Calculated properties

r2SCAN+D3(BJ)-ATM run on TiBi2CaO6 (space group R3) finished: volume of the conventional unit cell (hexagonal axes) = 416.8 Å³, number of formula units Z = 3
r2SCAN run on Mg3La (space group Fm-3m) finished: volume of the conventional unit cell = 422.1 Å³, number of atoms in the cell = 16
r2SCAN run on Ba3(AsO4)2 (space group R-3m) finished: volume of the conventional unit cell (hexagonal axes, 39 atoms) = 616.6 Å³
r2SCAN run on AgSr2O2Cl (space group R-3m) finished: volume of the conventional unit cell (hexagonal axes, Z = 3) = 398.9 Å³
PBEsol run on Mn4TaTi (space group P63mc) finished: volume of the conventional unit cell (Z = 2) = 149.0 Å³
HSEsol run on Ca3Ni7SiGe (space group R3m) finished: volume of the conventional unit cell (hexagonal axes) = 521.6 Å³, number of formula units Z = 3
r2SCAN run on WC (tungsten carbide) (space group P63mc) finished: volume of the conventional unit cell (4 atoms) = 50.14 Å³
vdW-DF3-opt2 run on Cu4MoTaTi6 (space group I4/mmm) finished: volume of the conventional unit cell = 357.0 Å³, number of atoms in the cell = 24